{"formula": "Mg2SiGeO6", "sg": "R3, No. 146", "xc": "DFT (PBEsol)", "conventional cell volume (hexagonal axes, 30 atoms) [Å³]": 278.9, "volume per atom [Å³]": 9.298}
{"formula": "TiPtNiZn", "sg": "I-4m2, No. 119", "xc": "MACE-MPA-0 (machine-learned potential)", "volume of the conventional unit cell (Z = 2) [Å³]": 111.3}
{"formula": "L12 CoPd3", "xc": "EAM (force field)", "volume of the unit cell [Å³]": 55.84, "number of atoms in the cell": 4}
{"formula": "AgHgOBr", "sg": "P2_1/c, No. 14", "xc": "r2SCAN+rVV10", "cell volume V (Z = 4) [Å³]": 340.3, "volume per atom [Å³]": 21.27}
{"formula": "NbOsP", "sg": "F-43m, No. 216", "xc": "MS2", "cell volume [Å³]": 199.3, "number of atoms in the cell": 12, "volume per atom [Å³]": 16.61}
{"formula": "LiOsO3", "sg": "P6_322, No. 182", "xc": "r2SCAN meta-GGA", "volume of the conventional unit cell [Å³]": 91.50, "number of atoms in the cell": 10}
{"formula": "MgHg5Se4Te2", "sg": "P3m1, No. 156", "xc": "DFT-LDA", "unit-cell volume (12 atoms) [Å³]": 354.9, "volume per atom [Å³]": 29.58}
{"formula": "Hf3N4", "sg": "Pnma", "xc": "MACE-MPA-0 (machine-learned potential)", "unit cell volume (Z = 4) [Å³]": 338.4, "volume per atom [Å³]": 12.09}
{"formula": "Co3NiGeSi3", "sg": "Pm, No. 6", "xc": "PET-OMat-S (machine-learned potential)", "unit-cell volume (Z = 1) [Å³]": 97.84}
{"formula": "Zr2TeSe", "sg": "P-6m2, No. 187", "xc": "DFT (PBEsol)", "cell volume [Å³]": 84.25, "number of formula units Z": 1}
{"formula": "VTa2", "sg": "P-3m1, No. 164", "xc": "r2SCAN meta-GGA", "conventional cell volume [Å³]": 49.77, "number of atoms in the cell": 3}
{"formula": "Ca4PI5", "sg": "C2/m, No. 12", "xc": "r2SCAN meta-GGA", "volume of the conventional unit cell [Å³]": 723.6, "number of atoms in the cell": 20, "volume per atom [Å³]": 36.18}